Computed values

Q: What does DFT (PBE) give for NaLi3Si4 [Cc, #9]?
A: The total spin moment is 0.00 μB per formula unit.

Q: What does DFT-LDA give for Cs4V2S5 [Cm] (remark: another spin order may be lower)?
A: The total spin moment is 4.00 μB per formula unit.

Q: What does r²SCAN+rVV10 give for CdSnGeAsP [I4_1md, #109]?
A: The total spin moment is 0.00 μB per formula unit.

Task: estimate the r2SCAN meta-GGA result for OsSeS [Pca2_1, #29].
Answer: total spin moment 0.00 μB per formula unit

Task: estimate the PBE0 result for cubic K2MnF6 (remark: other calculations of this phase find no net moment).
Answer: total spin moment 3.00 μB per formula unit

Task: estimate the r2SCAN meta-GGA result for Cd6RhO8 [Fm-3m, #225].
Answer: total spin moment 1.00 μB per formula unit

Q: What does HSEsol give for RbTlPb2F6 [P4mm, #99]?
A: The total spin moment is 0.00 μB per formula unit.

Q: What does DFT (PBE) give for Sc2O3 [Fddd, #70]?
A: The total spin moment is 0.00 μB per formula unit.

Q: What does r2SCAN meta-GGA give for TiBe2CN [P-3m1]?
A: The total spin moment is 0.00 μB per formula unit.

Q: What does r2SCAN meta-GGA give for CuSbTe [P1, #1]?
A: The total spin moment is 0.00 μB per formula unit.

Task: estimate the r2SCAN meta-GGA result for Li2BaCdAs2 [P3m1, #156].
Answer: total spin moment 0.00 μB per formula unit

Task: estimate the r²SCAN+U result for CoPd2F9 [C2, #5].
Answer: total spin moment 2.00 μB per formula unit

Q: What does DFT-LDA give for Sr2FeNiO6 [Fm-3m, #225]?
A: The total spin moment is 4.39 μB per formula unit.

Q: What does r2SCAN meta-GGA give for Fe3Sn [Pm-3m, #221]?
A: The total spin moment is 7.94 μB per formula unit.

Q: What does r2SCAN meta-GGA give for NiRh2Zn [Fm-3m, #225]?
A: The total spin moment is 2.27 μB per formula unit.

Q: What does r2SCAN meta-GGA give for Ca3Sc5N7 [R3m]?
A: The total spin moment is 0.00 μB per formula unit.

Task: estimate the r²SCAN+rVV10 result for Co2SeI2 [I-4m2, #119].
Answer: total spin moment 0.00 μB per formula unit

Task: estimate the DFT-LDA result for RhNi3 [Pm-3m, #221].
Answer: total spin moment 2.00 μB per formula unit

Task: estimate the r2SCAN meta-GGA result for ReMn3Al2Ge2 [P-4m2, #115].
Answer: total spin moment 1.64 μB per formula unit

Q: What does r²SCAN+D4 give for SeOF2 [Pca2_1, #29]?
A: The total spin moment is 0.00 μB per formula unit.

Task: estimate the r²SCAN+rVV10 result for Li2GeTe3 [Cmc2_1, #36].
Answer: total spin moment 0.00 μB per formula unit

Q: What does r2SCAN meta-GGA give for Ba2BN2H3 [Cm, #8]?
A: The total spin moment is 0.00 μB per formula unit.

Q: What does optB86b-vdW give for La2Lu2TeSe5 [Cm, #8]?
A: The total spin moment is 0.00 μB per formula unit.

Task: estimate the r2SCAN meta-GGA result for RuPdAl2 [Fm-3m, #225].
Answer: total spin moment 0.00 μB per formula unit

Q: What does r2SCAN meta-GGA give for HgFeC4N4S4 [I-4, #82] (remark: other calculations of this phase find no net moment)?
A: The total spin moment is 4.00 μB per formula unit.

Q: What does r²SCAN+rVV10 give for NbSbTe2 [P-3m1] (remark: the magnetic order is undecided)?
A: The total spin moment is 0.00 μB per formula unit.

Q: What does r²SCAN+U give for CsCeCrO4 [Imma]?
A: The total spin moment is 3.00 μB per formula unit.

Q: What does PBE+U give for V4Fe2O9F3 [P1, #1] (remark: another spin order may be lower)?
A: The total spin moment is 7.00 μB per formula unit.

Task: estimate the DFT (PBEsol) result for CuCo2CrO4 [C2/m, #12] (remark: another spin order may be lower).
Answer: total spin moment 4.20 μB per formula unit

Q: What does r2SCAN meta-GGA give for KBi2CuS4 [Cmc2_1, #36]?
A: The total spin moment is 0.00 μB per formula unit.

Task: estimate the HISS result for DyRbSe2 [R-3m, #166] (remark: other calculations of this phase find no net moment).
Answer: total spin moment 5.0 μB per formula unit

Q: What does r2SCAN meta-GGA give for ScTaO4 [I4_1md, #109]?
A: The total spin moment is 0.00 μB per formula unit.